| Compound | Symmetry | Method | Magnetic moment [μB per formula unit] |
|---|---|---|---|
| CaIn2Te3I2 | P3m1 | r²SCAN+rVV10 | 0.00 |